Calculated properties

| Crystal | Space group | System | Method | Remark | Result | measured |
|---|---|---|---|---|---|---|
| ScS | No. 187 | - | MS-B86bl | - | density of states within about 0.2 eV of the Fermi level 1.333 states/eV per atom; mean Fermi velocity 2.286 10⁵ m/s | - |
| Ru7Pt | No. 42 | - | GFN1-xTB (tight binding) | without LO-TO splitting | top optical phonon 186 cm-1 | - |
| InAl2N3 | Cmc21 | - | r²SCAN | - | electronic permittivity 5.06; ionic permittivity 4.68; refractive index 2.25; birefringence 0.047; reflectance below the gap 0.148; electronic polarisability 9.77 Å³ per formula unit | - |
| BaMgBiF | No. 129 | V(Mg) defect, at the allowed chemical potentials that minimize its formation energy | r2SCAN+rVV10 with HSE06 band edges | further charges may be stable | formation energy with Fermi level in mid gap 1.03 eV | - |
| CdI2-type ZrSe2 | - | n-type conduction | r2SCAN with spin–orbit coupling | The undoped crystal's own electrons and holes change the coefficient by 10 μV/K or more up to 10¹⁹ per cm³ at 600 K and up to 10¹⁹ at 900 K, and the second set's often at heavier doping and lower temperature too. Those values hang on the gap, and on giving electrons and holes the same relaxation time. r2SCAN usually makes a gap too narrow. HSE06 gives these bands a gap of 0.80 eV | Seebeck coefficient at 300 K (doping 1e+18 per cm³) -564 μV/K; Seebeck coefficient at 300 K (doping 1e+19 per cm³) -367 μV/K; Seebeck coefficient at 300 K (doping 1e+20 per cm³) -184 μV/K; Seebeck coefficient at 300 K (doping 1e+21 per cm³) -70 μV/K | - |
| YCu3Se3 | No. 148 | - | r²SCAN | - | elastic constant (C15) -5.3 GPa | - |
| Nb3MoO8 | No. 8 | - | r2SCAN+U | has imaginary modes | most imaginary phonon frequency -210 cm-1; highest phonon frequency 876 cm-1; highest longitudinal phonon frequency at gamma 876 cm-1 | - |
| Sc2MgIr4In | No. 123 | - | PBEsol with spin–orbit coupling | - | highest phonon energy 43 meV | - |
| TlRh(SO4)2 | No. 12 | - | r²SCAN | - | field gradient Vzz (Tl) -7.85 ×10²¹ V/m²; field gradient's asymmetry (Tl) 0.65; field gradient Vzz (Rh) 1.64 ×10²¹ V/m²; field gradient's asymmetry (Rh) 0.51; field gradient Vzz (S) -2.56 ×10²¹ V/m²; field gradient's asymmetry (S) 0.24 | - |
| Ca2RhGa7 | P-4m2 | - | r²SCAN | - | plasma frequency 4.75 eV; rms Fermi velocity 6.70 ×10⁵ m/s; resistivity times mean free path 15.6 ×10⁻¹⁶ Ω m²; lowest plasma frequency 2.97 eV; highest plasma frequency 5.43 eV; resistivity times mean free path along best axis 12.2 ×10⁻¹⁶ Ω m² | - |
| Ba2Pd4GeBi3 | No. 115 | - | r2SCAN+rVV10 | - | volume 24.8 Å³/atom | - |
| CaRhIn4 | Pmma | - | r²SCAN | - | highest phonon energy 30 meV | - |
| LiPAsN | I212121 | - | PET-OMat-S (machine-learned potential) | without LO-TO splitting | top optical phonon 792 cm-1 | - |
| Ca2CoO3 | No. 164 | - | PBEsol | - | elastic constant C13 88.82 GPa; elastic constant C33 235.5 GPa; elastic constant C44 72.82 GPa; largest spin moment on one atom 2.538 μB; Poisson's ratio (Hill average) 0.352; longitudinal speed of sound in a polycrystal 6.787 km/s | - |
| FeIn2O4 | No. 141 | - | r2SCAN+U | - | mean spins with what they induce (Fe) 4 μB | - |
| B2O3(110) slab | No. 206 | - | r²SCAN | - | surface energy 0.07 J/m2 | B2O3 (phase not stated): mean surface energy 0.096 J/m² (solid) |
| junction between AlAsP (P fraction 0.375) and GaP, pseudomorphic on GaP(110) | - | - | HSE06 with spin–orbit coupling | - | electron barrier from the first layer into the second 0.649 eV; hole barrier from the first layer into the second -0.0469 eV; theoretical first layer's gap 1.62 eV; theoretical second layer's gap 2.22 eV | - |
| Mg3Nb6O11(0001) on top of CrCl3(0001) | - | - | r2SCAN+rVV10 with HSE06 band edges | - | valence offset (film less substrate) 2.49 eV; conduction offset (film less substrate) -0.243 eV | - |
| SrFe4P12 skutterudite | - | - | r²SCAN | - | density 4.74 g/cm³ | - |
| La2Ge2Te | No. 166 | - | r2SCAN+rVV10 | metallic, and in good metals electrons carry most of the heat | bulk over shear modulus 2.52; longitudinal sound speed 3.84 km/s; transverse sound speed 1.96 km/s; mean sound speed 2.19 km/s; Debye temperature 215 K; minimum lattice thermal conductivity 0.47 W/(m K) | - |
| SnSb2Te4 on InSe | - | - | r2SCAN+rVV10 | - | binding energy 13.10 meV/Å²; spacing 3.559 Å; interface dipole -0.051 eV | - |
| TlAg2AlSe4 | I-4 | - | r2SCAN+rVV10 | - | energy above hull 33 meV/atom; cohesive energy 3.36 eV/atom; density 5.99 g/cm³; formation energy with spin-orbit coupling -0.454 eV/atom | - |
| D019 V3Sn | - | -1.5% biaxial (0001) strain at constant perpendicular cell length | PET-MAD-S 1.6 (machine-learned potential) | - | energy relative to the unstrained cell 6.323 meV/atom; mean in-plane stress, positive in tension -4.541 GPa | - |
| Mg4In7Bi | No. 12 | - | r²SCAN | - | width of hyperbolic range 0.00 eV; mean interband ε2 from 800 to 2500 nm 88 | - |